crystal & space group & method & result \\
\hline
Ba$_{2}$Ni$_{2}$Si & R$\bar{3}$m, rhombohedral & r2SCAN+rVV10 & density 5.32 g/cm³ \\
Zn$_{4}$H$_{2}$SCl$_{4}$ & Cmc2$_{1}$, orthorhombic & r2SCAN & density 2.80 g/cm³; energy above competing phases 41 meV/atom; cohesive energy 2.59 eV/atom \\